kesterite SnCdAg2S4, (110) surface plane by the study of adsorption in HSE06+D4 (starting from r2SCAN+rVV10's structures) → adsorption energy of sulfur from HSE06 with the D4 dispersion correction 0.33 eV